DFT results

M'-YTaO4 in P2/c, Y(Ta) defect by r2SCAN with HSE06 band edges (remark: further charges may be stable) => emission linewidth at room temperature for electron capture by the -1 charge state 0.65 eV
HfSnF6 in C2/m by r2SCAN shifted to the HSE06 gap => direct absorption onset at α = 1 μm⁻¹ 5.80 eV, calculated E_onset − E_g 0.02 eV, direct absorption onset at α = 10 μm⁻¹ 6.05 eV, direct optical absorption coefficient α at λ = 589 nm 0.00 per μm, maximum theoretical PV efficiency for a 0.5-micrometer-thick absorber (direct absorption only) 0.0 %